According to PET-OMAD-S+D3(BJ) (machine-learned potential), Al2GaNP2 (P3m1) has a cell volume V (Z = 1) of 100.4 Å³ and a volume per atom of 16.73 Å³.
At the GGA-PBEsol level, Mg2CdZnSe4 (Amm2) shows a cell volume V of 410.3 Å³ and a number of formula units Z of 2.
At the r²SCAN level, In2Ga4O9 (P63/mcm) shows a cell volume V (Z = 2) of 330.6 Å³.
According to r²SCAN, O12Pu7 (R-3) has a cell volume V (hexagonal axes) of 859.0 Å³ and a number of atoms in the cell of 57.
At the r2SCAN+U level, CmTiO3 (Pnma) shows a cell volume V of 243.0 Å³ and a number of atoms in the cell of 20.
According to r2SCAN+rVV10, RuTeTi (F-43m) has a cell volume V (12 atoms) of 225.2 Å³.
According to MS2, AlCu2Ti (Fm-3m) has a cell volume V (Z = 4) of 211.5 Å³ and a volume per atom of 13.22 Å³.
According to GGA-PBEsol, AlC2HfNb2 (P63/mmc) has a cell volume V of 163.5 Å³ and a number of atoms in the cell of 12.